Simulation summary

crystal; functional; remark; vacuum work function of the electrode cleaved from the insulator [eV]
Ba3Bi on amorphous HfO2; DFT (r2SCAN); a learned potential made the glass; 2.402